First-principles data

We ran r²SCAN+rVV10 on a film of hexagonal C(0001) on orthorhombic BaSi$_{2}$O$_{5}$(100) and found that its minimum atom–atom distance between film and substrate is 3.25 angstrom and its interface dipole (ID) is 0.04 eV.
We ran r2SCAN on the (001) face of triclinic PbBi$_{6}$O$_{4}$(PO$_{4}$)$_{4}$ (space group #2) (against: InP) (remark: about 0.9 eV less on a face of like energy) and found that its surface semilocal ionization energy is 6.75 eV and its surface χ (semilocal DFT) is 2.76 eV.
We ran r2SCAN on Na substituting for Sr (next to 12 Al and 4 Sr) in Sr3CaAl8 (space group P3m1) (1 in 9) and found that its unit cell dimension a is 5.802 angstrom, its unit-cell parameter c is 9.396 angstrom, its mean dopant-site bond length (CN = 16) is 3.423 angstrom and its per-atom volume change ΔV/V$_{0}$ is -0.943 %.
When interstitial Zr in Hf3ZrO8 (space group P1) is calculated with HSE06 (remark: further charges may be stable), the (4+/3+) CTL above the VBM is 3.58 eV, the (4+/3+) CTL below the CBM is 2.20 eV, the (3+/2+) CTL above the VBM is 3.67 eV, the (3+/2+) CTL below the CBM is 2.11 eV, the (2+/+) CTL above the VBM is 3.82 eV and the (2+/+) CTL below the CBM is 1.96 eV.
We ran r²SCAN+rVV10 shifted to the HSE06 gap on triclinic BaAg$_{2}$OsCl$_{8}$ (space group #2) and found that its long-wavelength index of refraction is 2.19, its high-frequency relative permittivity is 4.78, its real refractive index (589 nm) is 2.08, its long-wavelength refractive-index anisotropy is 0.200, its refractive-index anisotropy at 589 nm is 0.168 and its photon energy at which the direct absorption coefficient reaches 1 μm⁻¹ is 1.57 eV.
When ZrAl$_{3}$ on a Ga$_{2}$AsP(110) substrate is calculated with r²SCAN with HSE06 band edges (remark: this method failed its lab check), the electron injection barrier is 1.21 eV and the hole injection barrier is 0.60 eV.
We ran r2SCAN on monoclinic Al$_{2}$O$_{3}$ (space group #12) (300 K) and found that its phonon thermal conductivity (κ$_{ph}$) is 14 W m⁻¹ K⁻¹, its isotopically pure lattice thermal conductivity is 14 W m⁻¹ K⁻¹, its lattice thermal conductivity including grain-boundary scattering (100 nm grains) is 8.6 W m⁻¹ K⁻¹, its lattice contribution to the thermal diffusivity is 5.7 mm²/s, its C$_{V}$ per unit volume is 2.41 MJ/(m³ K) and its anharmonic linewidth/frequency (heat-capacity-weighted, %) is 2.2. When Al2O3 (alumina) is measured, the thermal conductivity is 35 W/(m K).
We ran HSE06 on monoclinic SrCr$_{5}$Se$_{8}$ (space group #8) and found that its computed band gap in one spin channel is 1.93 eV.